Simulation summary

Crystal, Symmetry, Case, Theory, Remark, Result
SrCuTeF, "P4/nmm, no. 129", conduction electrons, HSE06 + SOC, -, Seebeck coefficient α for a doping density of 1e+18/cm³ at 300 K -379 μV K⁻¹; Seebeck coefficient α for a doping density of 1e+19/cm³ at 300 K -192 μV K⁻¹; Seebeck coefficient α for a doping density of 1e+20/cm³ at 300 K -70 μV K⁻¹; Seebeck coefficient α for a doping density of 1e+21/cm³ at 300 K -41 μV K⁻¹
KMgBO₃, "P2₁3, no. 198", conduction electrons, r2SCAN + SOC, -, Seebeck coefficient α for a doping density of 1e+18/cm³ at 300 K -413 μV K⁻¹; Seebeck coefficient α for a doping density of 1e+19/cm³ at 300 K -222 μV K⁻¹; Seebeck coefficient α for a doping density of 1e+20/cm³ at 300 K -74 μV K⁻¹
elpasolite Cs₂NaSmCl₆, -, hole-type charge carriers, HSE06, -, Seebeck coefficient α for a doping density of 1e+18/cm³ at 300 K 744 μV K⁻¹; Seebeck coefficient α for a doping density of 1e+19/cm³ at 300 K 546 μV K⁻¹; Seebeck coefficient α for a doping density of 1e+20/cm³ at 300 K 347 μV K⁻¹; Seebeck coefficient α for a doping density of 1e+21/cm³ at 300 K 150 μV K⁻¹
rucklidgeite (PbBi₂Te₄), -, hole-type charge carriers, HSE06 + SOC, -, Seebeck coefficient α for a doping density of 1e+18/cm³ at 300 K 141 μV K⁻¹; Seebeck coefficient α for a doping density of 1e+19/cm³ at 300 K 280 μV K⁻¹; Seebeck coefficient α for a doping density of 1e+20/cm³ at 300 K 121 μV K⁻¹
Hg₃Te₂Br₂, "I2₁3, no. 199", hole-type charge carriers, HSE06 + SOC, -, Seebeck coefficient α for a doping density of 1e+18/cm³ at 300 K 725 μV K⁻¹; Seebeck coefficient α for a doping density of 1e+19/cm³ at 300 K 527 μV K⁻¹; Seebeck coefficient α for a doping density of 1e+20/cm³ at 300 K 330 μV K⁻¹; Seebeck coefficient α for a doping density of 1e+21/cm³ at 300 K 144 μV K⁻¹
ScRuP, "P6̄2m, no. 189", hole-type charge carriers, r2SCAN + SOC, "The undoped crystal's own electrons and holes change the coefficient by 10 μV/K or more up to 10²¹ per cm³ at 300 K, up to 10²¹ at 600 K and up to 10²¹ at 900 K, and the second set's often at heavier doping and lower temperature too. Those values, of which some even have their sign reversed, hang on the overlap, and on giving electrons and holes the same relaxation time. r2SCAN can close a real gap. HSE06 gives these bands no gap", Seebeck coefficient α for a doping density of 1e+18/cm³ at 300 K -1 μV K⁻¹; Seebeck coefficient α for a doping density of 1e+19/cm³ at 300 K -1 μV K⁻¹; Seebeck coefficient α for a doping density of 1e+20/cm³ at 300 K -1 μV K⁻¹; Seebeck coefficient α for a doping density of 1e+21/cm³ at 300 K -2 μV K⁻¹
BaYAuTe₂Se, "Cmcm, no. 63", conduction electrons, r2SCAN + SOC, "The undoped crystal's own electrons and holes change the coefficient by 10 μV/K or more up to 10¹⁸ per cm³ at 900 K, and the second set's often at heavier doping and lower temperature too. Those values hang on the gap, and on giving electrons and holes the same relaxation time. r2SCAN usually makes a gap too narrow. HSE06 gives these bands a gap of 1.18 eV", Seebeck coefficient α for a doping density of 1e+18/cm³ at 300 K -454 μV K⁻¹; Seebeck coefficient α for a doping density of 1e+19/cm³ at 300 K -260 μV K⁻¹; Seebeck coefficient α for a doping density of 1e+20/cm³ at 300 K -99 μV K⁻¹; Seebeck coefficient α for a doping density of 1e+21/cm³ at 300 K -30 μV K⁻¹
borcarite Ca₄Mg[B₄O₆(OH)₆](CO₃)₂, -, hole-type charge carriers, r2SCAN + SOC, "The holes are so heavy that they may hop rather than move in bands, which the calculation assumes", Seebeck coefficient α for a doping density of 1e+18/cm³ at 300 K 697 μV K⁻¹; Seebeck coefficient α for a doping density of 1e+19/cm³ at 300 K 499 μV K⁻¹; Seebeck coefficient α for a doping density of 1e+20/cm³ at 300 K 300 μV K⁻¹; Seebeck coefficient α for a doping density of 1e+21/cm³ at 300 K 104 μV K⁻¹
CaBi₂Te₄, "R3̄m, no. 166", hole-type charge carriers, HSE06 + SOC, -, Seebeck coefficient α for a doping density of 1e+18/cm³ at 300 K 322 μV K⁻¹; Seebeck coefficient α for a doping density of 1e+19/cm³ at 300 K 186 μV K⁻¹; Seebeck coefficient α for a doping density of 1e+20/cm³ at 300 K 69 μV K⁻¹
Pt₃Ge, "I4/mcm, no. 140", hole-type charge carriers, r2SCAN + SOC, "The undoped crystal's own electrons and holes change the coefficient by 10 μV/K or more up to 10²¹ per cm³ at 300 K, up to 10²¹ at 600 K and up to 10²¹ at 900 K, and the second set's often at heavier doping and lower temperature too. Those values hang on the overlap, and on giving electrons and holes the same relaxation time. HSE06 gives these bands no gap", Seebeck coefficient α for a doping density of 1e+18/cm³ at 300 K 39 μV K⁻¹; Seebeck coefficient α for a doping density of 1e+19/cm³ at 300 K 40 μV K⁻¹; Seebeck coefficient α for a doping density of 1e+20/cm³ at 300 K 48 μV K⁻¹; Seebeck coefficient α for a doping density of 1e+21/cm³ at 300 K 62 μV K⁻¹
barium tetratitanate, "Pmmn, no. 59", hole-type charge carriers, HSE06 + SOC, "The holes are so heavy that they may hop rather than move in bands, which the calculation assumes", Seebeck coefficient α for a doping density of 1e+18/cm³ at 300 K 754 μV K⁻¹; Seebeck coefficient α for a doping density of 1e+19/cm³ at 300 K 556 μV K⁻¹; Seebeck coefficient α for a doping density of 1e+20/cm³ at 300 K 360 μV K⁻¹; Seebeck coefficient α for a doping density of 1e+21/cm³ at 300 K 178 μV K⁻¹
silver hexafluoroantimonate, "Ia3̄, no. 206", conduction electrons, r2SCAN + SOC, -, Seebeck coefficient α for a doping density of 1e+18/cm³ at 300 K -418 μV K⁻¹; Seebeck coefficient α for a doping density of 1e+19/cm³ at 300 K -227 μV K⁻¹; Seebeck coefficient α for a doping density of 1e+20/cm³ at 300 K -76 μV K⁻¹
Sr2ScNbO6, P21/c, holes, r2SCAN + SOC, -, Seebeck coefficient α for a doping density of 1e+18/cm³ at 300 K 792 μV K⁻¹; Seebeck coefficient α for a doping density of 1e+19/cm³ at 300 K 593 μV K⁻¹; Seebeck coefficient α for a doping density of 1e+20/cm³ at 300 K 396 μV K⁻¹; Seebeck coefficient α for a doping density of 1e+21/cm³ at 300 K 202 μV K⁻¹
2H-indium arsenide, -, conduction electrons, r2SCAN + SOC, "The undoped crystal's own electrons and holes change the coefficient by 10 μV/K or more up to 10¹⁸ per cm³ at 600 K and up to 10¹⁸ at 900 K, and the second set's often at heavier doping and lower temperature too. Those values hang on the gap, and on giving electrons and holes the same relaxation time. r2SCAN usually makes a gap too narrow. HSE06 gives these bands a gap of 0.36 eV", Seebeck coefficient α for a doping density of 1e+18/cm³ at 300 K -74 μV K⁻¹; Seebeck coefficient α for a doping density of 1e+19/cm³ at 300 K -32 μV K⁻¹
cubic perovskite rubidium lead trichloride, -, hole-type charge carriers, r2SCAN + SOC, -, Seebeck coefficient α for a doping density of 1e+18/cm³ at 300 K 266 μV K⁻¹; Seebeck coefficient α for a doping density of 1e+19/cm³ at 300 K 103 μV K⁻¹; Seebeck coefficient α for a doping density of 1e+20/cm³ at 300 K 31 μV K⁻¹
BaYCuTe₃, "Cmcm, no. 63", conduction electrons, r2SCAN + SOC, "The undoped crystal's own electrons and holes change the coefficient by 10 μV/K or more up to 10¹⁸ per cm³ at 600 K and up to 10¹⁹ at 900 K, and the second set's often at heavier doping and lower temperature too. Those values hang on the gap, and on giving electrons and holes the same relaxation time. r2SCAN usually makes a gap too narrow. HSE06 gives these bands a gap of 0.90 eV", Seebeck coefficient α for a doping density of 1e+18/cm³ at 300 K -422 μV K⁻¹; Seebeck coefficient α for a doping density of 1e+19/cm³ at 300 K -229 μV K⁻¹; Seebeck coefficient α for a doping density of 1e+20/cm³ at 300 K -78 μV K⁻¹
terbium formate, "R3m, no. 160", hole-type charge carriers, HSE06, -, Seebeck coefficient α for a doping density of 1e+18/cm³ at 300 K 792 μV K⁻¹; Seebeck coefficient α for a doping density of 1e+19/cm³ at 300 K 593 μV K⁻¹; Seebeck coefficient α for a doping density of 1e+20/cm³ at 300 K 395 μV K⁻¹; Seebeck coefficient α for a doping density of 1e+21/cm³ at 300 K 194 μV K⁻¹
HfPtSi, "Pnma, no. 62", conduction electrons, r2SCAN + SOC, "The undoped crystal's own electrons and holes change the coefficient by 10 μV/K or more up to 10²⁰ per cm³ at 300 K, up to 10²⁰ at 600 K and up to 10²¹ at 900 K, and the second set's often at heavier doping and lower temperature too. Those values hang on the overlap, and on giving electrons and holes the same relaxation time. HSE06 gives these bands no gap", Seebeck coefficient α for a doping density of 1e+18/cm³ at 300 K -6 μV K⁻¹; Seebeck coefficient α for a doping density of 1e+19/cm³ at 300 K -8 μV K⁻¹; Seebeck coefficient α for a doping density of 1e+20/cm³ at 300 K -25 μV K⁻¹; Seebeck coefficient α for a doping density of 1e+21/cm³ at 300 K -25 μV K⁻¹
Rb₂AgAsS₄, "P1̄, no. 2", conduction electrons, HSE06 + SOC, -, Seebeck coefficient α for a doping density of 1e+18/cm³ at 300 K -423 μV K⁻¹; Seebeck coefficient α for a doping density of 1e+19/cm³ at 300 K -233 μV K⁻¹; Seebeck coefficient α for a doping density of 1e+20/cm³ at 300 K -96 μV K⁻¹; Seebeck coefficient α for a doping density of 1e+21/cm³ at 300 K -37 μV K⁻¹
Cd₂Sn₂SbAs₃, "C2, no. 5", hole-type charge carriers, r2SCAN + SOC, "The undoped crystal's own electrons and holes change the coefficient by 10 μV/K or more up to 10¹⁹ per cm³ at 300 K, up to 10¹⁹ at 600 K and up to 10²⁰ at 900 K, and the second set's often at heavier doping and lower temperature too. Those values, of which some even have their sign reversed, hang on the gap, and on giving electrons and holes the same relaxation time. r2SCAN usually makes a gap too narrow. HSE06 gives these bands a gap of 0.11 eV", Seebeck coefficient α for a doping density of 1e+18/cm³ at 300 K -1 μV K⁻¹; Seebeck coefficient α for a doping density of 1e+19/cm³ at 300 K 188 μV K⁻¹; Seebeck coefficient α for a doping density of 1e+20/cm³ at 300 K 93 μV K⁻¹; Seebeck coefficient α for a doping density of 1e+21/cm³ at 300 K 35 μV K⁻¹
Na₂TiOS₂, "P2₁/c, no. 14", conduction electrons, HSE06 + SOC, "The electrons are so heavy that they may hop rather than move in bands, which the calculation assumes", Seebeck coefficient α for a doping density of 1e+18/cm³ at 300 K -737 μV K⁻¹; Seebeck coefficient α for a doping density of 1e+19/cm³ at 300 K -538 μV K⁻¹; Seebeck coefficient α for a doping density of 1e+20/cm³ at 300 K -341 μV K⁻¹; Seebeck coefficient α for a doping density of 1e+21/cm³ at 300 K -154 μV K⁻¹
Mg₃WN₃, "Cmcm, no. 63", hole-type charge carriers, r2SCAN + SOC, "The undoped crystal's own electrons and holes change the coefficient by 10 μV/K or more up to 10²⁰ per cm³ at 300 K, up to 10²⁰ at 600 K and up to 10²¹ at 900 K, and the second set's often at heavier doping and lower temperature too. Those values, of which some even have their sign reversed, hang on the overlap, and on giving electrons and holes the same relaxation time. r2SCAN can close a real gap", Seebeck coefficient α for a doping density of 1e+18/cm³ at 300 K 2 μV K⁻¹; Seebeck coefficient α for a doping density of 1e+19/cm³ at 300 K 2 μV K⁻¹; Seebeck coefficient α for a doping density of 1e+20/cm³ at 300 K 0 μV K⁻¹; Seebeck coefficient α for a doping density of 1e+21/cm³ at 300 K -11 μV K⁻¹
TaVO₅, "P4/n, no. 85", hole-type charge carriers, r2SCAN + SOC, -, Seebeck coefficient α for a doping density of 1e+18/cm³ at 300 K 742 μV K⁻¹; Seebeck coefficient α for a doping density of 1e+19/cm³ at 300 K 544 μV K⁻¹; Seebeck coefficient α for a doping density of 1e+20/cm³ at 300 K 346 μV K⁻¹; Seebeck coefficient α for a doping density of 1e+21/cm³ at 300 K 151 μV K⁻¹
RbSc₅Te₈, "C2/m, no. 12", hole-type charge carriers, r2SCAN + SOC, "The undoped crystal's own electrons and holes change the coefficient by 10 μV/K or more up to 10¹⁹ per cm³ at 600 K and up to 10¹⁹ at 900 K, and the second set's often at heavier doping and lower temperature too. Those values hang on the gap, and on giving electrons and holes the same relaxation time. r2SCAN usually makes a gap too narrow. HSE06 gives these bands a gap of 0.71 eV", Seebeck coefficient α for a doping density of 1e+18/cm³ at 300 K 358 μV K⁻¹; Seebeck coefficient α for a doping density of 1e+19/cm³ at 300 K 181 μV K⁻¹; Seebeck coefficient α for a doping density of 1e+20/cm³ at 300 K 81 μV K⁻¹; Seebeck coefficient α for a doping density of 1e+21/cm³ at 300 K 17 μV K⁻¹